tetragonal HfNb₃CN₃ in #107
functional: r²SCAN+D3(BJ)
unit-cell volume (Z = 2): 175.8 Å³

RbBa2PCl2 in P-6m2
functional: DFT (LDA)
unit-cell volume: 196.7 Å³
number of formula units Z: 1